{"compound": "rhombohedral NiCoSe2", "space_group": "R-3m, no. 166", "method": "r²SCAN", "softest optical mode frequency at q = 0 (negative if unstable) [cm⁻¹]": 93.60}
{"compound": "rhombohedral IrAlF6", "space_group": "R-3, no. 148", "method": "PET-OMat-S (machine-learned potential)", "softest optical mode frequency at q = 0 (negative if unstable) [cm⁻¹]": 145.6}
{"compound": "trigonal Fr2BiF6", "space_group": "P-3m1, no. 164", "method": "PET-MAD-S 1.6 (machine-learned potential)", "softest optical mode frequency at q = 0 (negative if unstable) [cm⁻¹]": 68.06}
{"compound": "triclinic C8H6BrN3O2", "space_group": "P-1, no. 2", "method": "PET-MAD-S 1.6+D3(BJ) (machine-learned potential)", "softest optical mode frequency at q = 0 (negative if unstable) [cm⁻¹]": 31.26}
{"compound": "tetragonal ScSbO4", "space_group": "I41/a, no. 88", "method": "HSE", "softest optical mode frequency at q = 0 (negative if unstable) [cm⁻¹]": -81.68}
{"compound": "HfSiO4", "space_group": "I41/amd", "system": "+1.5% uniaxial strain along [001]", "method": "HSE", "softest optical mode frequency at q = 0 (negative if unstable) [cm⁻¹]": 145.8}
{"compound": "Fe5NiGa2", "space_group": "I4/mmm", "system": "-2% biaxial strain in the (100) plane", "method": "GGA-PBEsol", "softest optical mode frequency at q = 0 (negative if unstable) [cm⁻¹]": 112.6}
{"compound": "BiTe2", "space_group": "C2/m", "method": "LDA", "softest optical mode frequency at q = 0 (negative if unstable) [cm⁻¹]": 31.01}
{"compound": "Cs2TiCl4Br2", "space_group": "C2/m", "system": "on the lattice of Cs2HfCl4Br2", "method": "GGA-PBEsol", "softest optical mode frequency at q = 0 (negative if unstable) [cm⁻¹]": 32.02, "mean high-frequency relative permittivity": 3.540, "static refractive index n(0) averaged over directions": 1.881}
{"compound": "La2AgF8", "space_group": "C2/m", "method": "PET-MAD-S 1.6 (machine-learned potential)", "softest optical mode frequency at q = 0 (negative if unstable) [cm⁻¹]": 11.74}
{"compound": "Be4Te3Se", "space_group": "Amm2", "method": "HISS", "softest optical mode frequency at q = 0 (negative if unstable) [cm⁻¹]": 31.31}
{"compound": "tetragonal In6P2As3Sb", "space_group": "P-4m2, no. 115", "method": "GGA-PBEsol", "softest optical mode frequency at q = 0 (negative if unstable) [cm⁻¹]": 32.52}
{"compound": "orthorhombic MgPbSe2", "space_group": "Pmn21, no. 31", "method": "LDA", "softest optical mode frequency at q = 0 (negative if unstable) [cm⁻¹]": -25.61}
{"compound": "orthorhombic Sr2SnTe3", "space_group": "Immm, no. 71", "method": "PET-OMAD-S (machine-learned potential)", "softest optical mode frequency at q = 0 (negative if unstable) [cm⁻¹]": -43.24}
{"compound": "AgVGe", "space_group": "P4/nmm", "method": "SevenNet-l3i5 (machine-learned potential)", "softest optical mode frequency at q = 0 (negative if unstable) [cm⁻¹]": 64.10}
{"compound": "BaSrHf2O6", "space_group": "Imm2", "method": "HISS", "softest optical mode frequency at q = 0 (negative if unstable) [cm⁻¹]": 21.59}